Calculated properties

r²SCAN run on cubic SnAuPt6 (space group Fm-3m, no. 225) finished: cell volume V = 513.9 Å³, number of atoms in the cell = 32
r²SCAN run on cubic CdNi4Dy (space group F-43m, no. 216) finished: unit cell volume (Z = 4) = 336.0 Å³, volume per atom = 14.00 Å³
PBEsol run on Ca2Ir4InSi3 (space group P-4m2) finished: cell volume = 175.0 Å³, number of atoms in the cell = 10
PBEsol run on LaRuNiGa2 (space group P4/nmm) finished: unit cell volume = 176.8 Å³, number of atoms in the cell = 10
r2SCAN+rVV10 run on monoclinic Ge4SiS6 (space group Cc, no. 9) finished: unit cell volume = 1041 Å³, number of formula units Z = 4
r2SCAN-L run on cubic V3NbC4 (space group Pm-3m, no. 221) finished: unit cell volume (Z = 1) = 77.36 Å³, volume per atom = 9.670 Å³
r²SCAN run on trigonal Bi3Lu2Sm (space group P-3m1, no. 164) finished: volume of the conventional unit cell (6 atoms) = 185.5 Å³
r2SCAN+D3(BJ)-ATM run on rhombohedral BeK2Rb2P2 (space group R3m, no. 160) finished: cell volume V (hexagonal axes) = 704.3 Å³, number of atoms in the cell = 21
PET-OMat-S (machine-learned potential) run on tetragonal Mg2LiNS (space group P4/mmm, no. 123) finished: unit-cell volume = 68.05 Å³, number of formula units Z = 1
r2SCAN+rVV10 run on orthorhombic GeOSe (space group Cmc2_1, no. 36) finished: volume of the conventional unit cell (12 atoms) = 250.2 Å³
vdW-DF2 run on orthorhombic Al4CO4 (space group Cmc2_1, no. 36) finished: cell volume V (Z = 4) = 467.0 Å³, volume per atom = 12.97 Å³
r²SCAN run on orthorhombic Ag2Mo (space group Cmcm, no. 63) finished: unit cell volume = 200.9 Å³, number of formula units Z = 4
r2SCAN+rVV10 run on orthorhombic LiOH (space group Ama2, no. 40) finished: volume of the conventional unit cell = 90.83 Å³, number of formula units Z = 4
r²SCAN run on rhombohedral HfSm3Na3S8 (space group R-3m, no. 166) finished: volume of the conventional unit cell (hexagonal axes) = 1103 Å³, number of atoms in the cell = 45
LDA run on La3In4Ge2 (space group C2/m) finished: unit cell volume (Z = 2) = 469.4 Å³, volume per atom = 26.08 Å³
PBE run on fergusonite NbLaO4 (space group C2/c, no. 15) finished: unit-cell volume = 346.6 Å³, number of formula units Z = 4
PBEsol run on monoclinic NbScBa4Se8 (space group C2/m, no. 12) finished: conventional cell volume (Z = 2) = 832.0 Å³
r²SCAN run on tetragonal CoRu2W (space group P4/mmm, no. 123) finished: unit-cell volume (Z = 1) = 53.09 Å³, volume per atom = 13.27 Å³
r²SCAN run on orthorhombic K2S3 (space group Cmc2_1, no. 36) finished: conventional cell volume (Z = 4) = 545.1 Å³, volume per atom = 27.25 Å³
HSE06 run on orthorhombic Ir3Co3Nb2 (space group Fmmm, no. 69) finished: unit-cell volume = 424.3 Å³, number of atoms in the cell = 32
r²SCAN run on hexagonal PtLaSb (space group P6_3mc, no. 186) finished: unit cell volume (Z = 2) = 153.4 Å³, volume per atom = 25.57 Å³
optB86b-vdW run on AlTa2C MAX phase finished: conventional cell volume (Z = 2) = 114.5 Å³
PBEsol run on rhombohedral VLi8O6 (space group R-3, no. 148) finished: volume of the unit cell (hexagonal axes, 45 atoms) = 362.4 Å³, volume per atom = 8.052 Å³
r2SCAN+rVV10 run on orthorhombic MoTe (space group Cmcm, no. 63) finished: unit cell volume (8 atoms) = 223.5 Å³, volume per atom = 27.94 Å³
PET-OMat-S (machine-learned potential) run on hexagonal Mg3Ni2Sr (space group P6/mmm, no. 191) finished: unit cell volume (6 atoms) = 124.5 Å³
r²SCAN run on orthorhombic NbLi2O3 (space group Immm, no. 71) finished: unit-cell volume = 109.5 Å³, number of formula units Z = 2
PBEsol run on orthorhombic PbHgO3 (space group Cmcm, no. 63) finished: volume of the unit cell (20 atoms) = 283.8 Å³, volume per atom = 14.19 Å³
SCAN run on orthorhombic SbSBr (space group Pnma, no. 62) finished: unit cell volume = 334.2 Å³, number of formula units Z = 4
rVV10 run on monoclinic WNiO4 (space group P2/c, no. 13) finished: volume of the conventional unit cell = 131.6 Å³, number of formula units Z = 2
r2SCAN+rVV10 run on Pb4SeBr6 (space group Imm2) finished: unit cell volume = 673.4 Å³, number of atoms in the cell = 22
PBE run on orthorhombic NbTaP2 (space group Imm2, no. 44) finished: volume of the conventional unit cell = 382.5 Å³, number of atoms in the cell = 24
r2SCAN+rVV10 run on tetragonal In3Hg2Ag3Te8 (space group P-4, no. 81) finished: unit-cell volume (16 atoms) = 540.2 Å³